Calculated properties

Task: estimate the r2SCAN+rVV10 result for PtSbTe [P3m1].
Answer: formation energy -0.40 eV/atom

Task: estimate the r²SCAN result for LaNa2I5 [C2/m].
Answer: formation energy -1.60 eV/atom

Task: estimate the r²SCAN result for Be2V3 [P4/mbm].
Answer: formation energy -0.06 eV/atom

Q: What does r²SCAN give for Cu4YLu5 [P4mm]?
A: The formation energy is -0.19 eV/atom.